DFT results

DFT (r2SCAN) run on La3Cu9Zn2 [Immm, No. 71] finished: colour CIELAB (L*) = 82, colour CIELAB (a*) = 1, colour CIELAB (b*) = 7, colour CIELAB (C*) = 7
DFT (r2SCAN) run on SrMg6Cu2 [P4/mmm, No. 123] finished: colour CIELAB (L*) = 91, colour CIELAB (a*) = 0.00, colour CIELAB (b*) = 0.00, colour CIELAB (C*) = 0.00